| crystal | symmetry | theory | result |
|---|---|---|---|
| Re2TaS5Se | P3m1 | rVV10 | lowest optical-branch frequency at the BZ center (negative for an imaginary mode) 22.65 cm-1 |
| Al16Pt9Ba2 | Immm | r²SCAN | barium 5d density of states at the Fermi energy per eV per barium atom 0.54; platinum 5d density of states at the Fermi energy per eV per platinum atom 0.20; aluminum 3p density of states at the Fermi energy per eV per aluminum atom 0.32 |
| ZnAg3La2 | Cm | r²SCAN | volume 24 Å³ per atom |
| NaFeO2 | Pna21 | r2SCAN+U | single-crystal elastic constant C44 37.1 GPa; single-crystal elastic constant C55 24.5 GPa; single-crystal elastic constant C66 36.8 GPa |